{"formula": "calcium titanate-type MgAl2O4", "xc": "HSE", "theoretical E_gap [eV]": 7.13}
{"formula": "Rb2In2As2O", "sg": "C2/m", "case": "(010) surface, 10.7 Å film", "xc": "HSE", "theoretical E_gap [eV]": 1.39}
{"formula": "Rb3Pm2HoTe6", "sg": "C2/m", "xc": "HSE", "remark": "4f levels left out", "theoretical E_gap [eV]": 1.91}
{"formula": "SiTe", "sg": "C2", "case": "-0.5% uniaxial strain along [100]", "xc": "r²SCAN+D3(BJ)", "theoretical E_gap [eV]": 0.59, "measured": "unstrained SiTe (amorphous): optical gap 1.24 eV (mobility edge to mobility edge transition, pump-probe reflectivity)"}
{"formula": "Cs2WO2S2", "sg": "C2/c", "xc": "DD-RSH-CAM+SOC", "theoretical E_gap [eV]": 5.08}
{"formula": "BeZn3SSe3", "sg": "P3m1", "xc": "DD-RSH-CAM", "theoretical E_gap [eV]": 3.50}
{"formula": "Ca3Al2O6", "sg": "I4/mmm", "xc": "HSE", "theoretical E_gap [eV]": 4.25}
{"formula": "Th2TlH4", "sg": "I4/mcm", "xc": "HSE06 with spin-orbit coupling", "theoretical E_gap [eV]": 0.00}